Simulation summary

Compound; Symmetry; System; Functional; Remark; Result; experimental value
SrCuO6I; P312; -0.75% uniaxial strain along [1-100]; r²SCAN+D4; -; "largest local spin magnetic moment μ_spin 1.022 μ_B; ΔE vs. the undeformed cell 0.343 meV atom⁻¹; uniaxial tensile stress (negative in compression) -1.080 GPa"; -
Sc7NiBr12; R-3, No. 148; -; r2SCAN; -; largest local spin magnetic moment μ_spin 0.564 μ_B; -
NiSnF6; R-3; -; r²SCAN-L; -; largest local spin magnetic moment μ_spin 1.742 μ_B; -
FePd3; Pmmn; spins up-up-down-down; PBEsol; -; "largest local spin magnetic moment μ_spin 3.204 μ_B; energy relative to the FM-initialized state 95.34 meV per Fe atom; electronic DOS in a window of about ±0.4 eV centered on the Fermi energy 0.988 states/eV per atom"; FePd3 (Cu3Au (L1_2) type, ordered, Pm-3m): ordered moment = 3 μB (for Fe, extrapolated to 0 K, neutron diffraction and magnetization)
Li2NbO3; C2/m, No. 12; vanadium at the Nb position, 1 in 6; PBEsol; doubtful: two programs disagree under PBEsol; largest local spin magnetic moment μ_spin 1.320 μ_B; -
Pr2O2S; P-3m1, No. 164; +1% biaxial strain in the (11-20) plane; r2SCAN; -; largest local spin magnetic moment μ_spin 1.835 μ_B; -
MgMn2P2O8F2; P-1, No. 2; -; mTASK; -; largest local spin magnetic moment μ_spin 3.946 μ_B; -
FeBi2PbO6; R3; R3 order with 100% unlike pairs; HSE06; -; largest local spin magnetic moment μ_spin 4.114 μ_B; -
LiRuF6; P312, No. 149; +1.2% biaxial strain in the (0001) plane; PBEsol; -; "largest local spin magnetic moment μ_spin 1.716 μ_B; ΔE vs. the undeformed cell 0.575 meV atom⁻¹; average in-plane stress (tensile positive) 0.616 GPa"; -
VTe; Cmcm, No. 63; +2% biaxial strain in the (001) plane; HSE12s; -; largest local spin magnetic moment μ_spin 2.501 μ_B; -
TaWV2Se8; Imm2, No. 44; -; HSE06+D3(BJ); -; largest local spin magnetic moment μ_spin 1.298 μ_B; -
C14H20CuF12N2O2; P2/c, No. 13; at 1.5 GPa; DD-RSH-CAM; -; largest local spin magnetic moment μ_spin 0.870 μ_B; -